Computed values

LiCrO(SO4) [C2/c] by r2SCAN+U → total spin moment per formula unit 0.00 μB
CuSr [P6_3/mmc, No. 194] by r2SCAN+rVV10 → magnetic moment per formula unit 0.00 μB
PbSbO2Cl [Cmcm] by HSE06 → total magnetic moment 0.00 μB/formula unit
sodium hexachlorozirconate [P2_12_12_1, No. 19] by r2SCAN+rVV10 → total spin moment 0.00 μB/formula unit
CuInUS3 [Cmcm] by r2SCAN (remark: the magnetic order is undecided) → total magnetic moment per formula unit 0.00 Bohr magnetons
Sn3AgK3Se8 [P4/nbm, No. 125] by r2SCAN+rVV10 → magnetic moment 0.00 μB/formula unit
IrY4 [P4/nbm, No. 125] by PBE → total spin moment per formula unit 0.00 μB
NdSc4BiSb4 [I4/m] by r2SCAN (remark: 4f moments left out) → magnetic moment per formula unit 0.00 μB
TaTi2Si2 [P4/mbm, No. 127] by r2SCAN → net magnetic moment 0.00 μB/formula unit
HgAg2GeTe2S2 [Pmn2_1, No. 31] by r2SCAN+rVV10 → total magnetic moment per formula unit 0.00 μB
MgSrRb2I6 [Cmc2_1, No. 36] by r2SCAN → total magnetic moment per formula unit 0.00 μB
Pd3S [Cmcm, No. 63] by r2SCAN → magnetic moment 0.00 μB per formula unit
Cu2V3P6TeO24 [P1, No. 1] by r2SCAN+U → magnetic moment per formula unit 3.00 μB
CuNb5 [P4/mmm, No. 123] by r2SCAN → magnetic moment 0.00 μB per formula unit
RhFeCa2O6 [P2_1/c, No. 14] by r2SCAN+U → net magnetic moment 0.00 μB/formula unit
MnAgO2 [C2/m, No. 12] by r2SCAN+U → magnetic moment 0.00 μB/formula unit